crystal  symmetry  functional  result
AgCu2MnSe4  Aem2  MACE-MPA-0 (machine-learned potential)  unit cell volume 740.9 Å³; number of formula units Z 4
rhombohedral Ta$_{2}$Mo$_{3}$  R$\bar{3}$m, rhombohedral  r2SCAN+SOC  cell volume (hexagonal axes) 246.9 Å³; number of atoms in the cell 15
trigonal MgAgInSn  P3m1, trigonal  SOGGA  unit cell volume 94.71 Å³; number of atoms in the cell 4; volume per atom 23.68 Å³
monoclinic Ba$_{2}$PdAg  P2$_{1}$/m, monoclinic  r2SCAN  volume of the unit cell 268.2 Å³; number of formula units Z 2; volume per atom 33.52 Å³